Calculations on YbCs2BrCl3 (Cmmm) with DFT-PBEsol yield a unit cell volume of 970.5 Å³, a number of formula units Z of 4 and a volume per atom of 34.66 Å³. With r2SCAN+rVV10, we obtain for Bi3Pd3Y (P3m1) a unit cell volume (63 atoms) of 1476 Å³ and a volume per atom of 23.43 Å³. Calculations on In3Y4Mg (I4/mmm) with DFT-r2SCAN yield a unit cell volume (16 atoms) of 424.5 Å³. Calculations on CuGa4AlTe8 (P-42m) with DFT (LDA) yield a unit cell volume (Z = 1) of 396.6 Å³ and a volume per atom of 28.33 Å³. Calculations on ZrAs2O6F2 (P-3m1) with HSE06+D3 yield a unit cell volume of 170.4 Å³ and a number of formula units Z of 1. With DFT-r2SCAN, we obtain for strontium carbide (R-3m) a unit cell volume (hexagonal axes) of 437.7 Å³ and a number of atoms in the cell of 27. Calculations on Ba2ZnP2 (Ibam) with DFT-r2SCAN yield a unit cell volume (Z = 4) of 573.6 Å³ and a volume per atom of 28.68 Å³. With r2SCAN+rVV10, we obtain for ZrHfS4 (P2/m) a unit cell volume of 135.6 Å³, a number of atoms in the cell of 6 and a volume per atom of 22.60 Å³. Calculations on body-centered cubic strontium with DFT-PBE yield a unit cell volume (2 atoms) of 107.3 Å³. With DFT-r2SCAN, we obtain for KCoFeO4 (Cc) a unit cell volume of 447.4 Å³, a number of formula units Z of 4 and a volume per atom of 15.98 Å³. With DFT-PBEsol, we obtain for Ni2Ir2Ru3 (R-3m) a unit cell volume (hexagonal axes, 21 atoms) of 270.4 Å³. With DFT-r2SCAN, we obtain for Zn2InGaO5 (R3m) a unit cell volume (hexagonal axes, 27 atoms) of 316.4 Å³. Calculations on CsGeI2Br (Fmmm) with DFT-PBE yield a unit cell volume (Z = 8) of 1632 Å³. With r2SCAN+D3(BJ)-ATM, we obtain for stannite CZTS a unit cell volume (Z = 2) of 313.2 Å³. Calculations on Fe2Mo4O15 (P-6) with r2SCAN+U yield a unit cell volume of 467.7 Å³ and a number of atoms in the cell of 21. Calculations on BC8 germanium with GFN1-xTB (tight binding) yield a unit cell volume of 361.1 Å³, a number of atoms in the cell of 16 and a volume per atom of 22.57 Å³. Calculations on L11 CuPt with DFT-r2SCAN yield a unit cell volume (hexagonal axes, Z = 3) of 81.86 Å³. Calculations on CrTiTaO6 (Pc) with r2SCAN+U yield a unit cell volume of 381.6 Å³ and a number of formula units Z of 4. Calculations on Mg2BePAs (P3m1) with DFT-PBE yield a unit cell volume of 90.00 Å³ and a number of formula units Z of 1. With MACE-MPA-0+D3(BJ) (machine-learned potential), we obtain for WMo3S4Se4 (R3m) a unit cell volume (hexagonal axes) of 674.3 Å³ and a number of atoms in the cell of 36. Calculations on Ti2W (I4/mmm) with DFT-PBE yield a unit cell volume (Z = 2) of 99.98 Å³. Calculations on GaIn2N3 (Cm) with DFT-r2SCAN yield a unit cell volume (36 atoms) of 505.1 Å³ and a volume per atom of 14.03 Å³. With DFT-r2SCAN, we obtain for RhRu2TcB6 (P-6m2) a unit cell volume of 188.4 Å³ and a number of atoms in the cell of 20. With DFT-r2SCAN, we obtain for K3In2Br5 (I4/mmm) a unit cell volume (Z = 2) of 723.6 Å³.